BaAu2ZnGa (space group #119) was studied in optB86b-vdW, where its DOS near E_F (about ±0.2 eV) equals 0.502 states/eV per atom.

Bi3TaO7 (space group P-1) was studied in DD-RSH-CAM with spin-orbit coupling, where its calculated E_g^dir − E_g (DD-RSH-CAM) equals 0.20 eV.

Within r²SCAN, WIrZn (space group #129) is found to have a V_zz at the W nucleus of -3.34 ×10²¹ V/m², an asymmetry parameter η of the W EFG tensor of 0.00, a V_zz at the Zn nucleus of 1.65 ×10²¹ V/m², an asymmetry parameter η of the Zn EFG tensor of 0.00, a Zn NQCC (absolute value) of 4.88 MHz and a highest-frequency Zn NQR line of 1.46 MHz.

La2MnAgC (space group #123) was studied in r²SCAN, where its N(E_F) equals 0.66 per eV per atom.

Within r2SCAN shifted to the HSE06 gap, RbV2AsO8 (space group #147) is found to have a direct absorption edge (α = 1 μm⁻¹) of 4.30 eV, a calculated onset energy in excess of the band gap E_g of 0.09 eV, a direct absorption edge (α = 10 μm⁻¹) of 4.98 eV, a direct optical absorption coefficient α at λ = 589 nm of 0.00 per μm and a limiting efficiency of a 0.5-micrometre-thick solar cell based on the direct absorption spectrum of 0.0 %.

Within r²SCAN, YSc3Al8 (space group #160) is found to have a smallest aluminum–aluminum separation d_min of 2.67 Å, a nearest-neighbour bond length d(Sc–Al) of 3.11 Å and a nearest-neighbour bond length d(Y–Al) of 3.17 Å.

Within r²SCAN, Sr2Pd6ZnSi (space group #12) is found to have a N(E_F) of 0.32 per eV per atom.

Within r2SCAN + spin-orbit coupling, HgGa2Se2 (space group #166) is found to have an intrinsic S at 900 K of -164 μV/K.